crystal; space group; method; result
beryllium metaphosphate; I-42d, #122; a fit to the RPA's screening (on r2SCAN's bands); inverse screening length 1.40 Å⁻¹
Sr2MgAg; P4/mmm, #123; r²SCAN; "Sr 4d partial density of states at the Fermi level per eV per Sr atom 1.10; Ag 4d partial density of states at the Fermi level per eV per Ag atom 0.033"